Simulation summary

| crystal | space group | method | share of the lattice thermal conductivity that is tunnelling between modes at 300 K by the Boltzmann equation in r2SCAN [%] | mean width of the phonons, as a share of their frequency, at 300 K by the Boltzmann equation in r2SCAN [%] |
|---|---|---|---|---|
| Na₄NpO₅ | I4/m | Boltzmann equation in r²SCAN+rVV10 | 4.64 | 2.54 |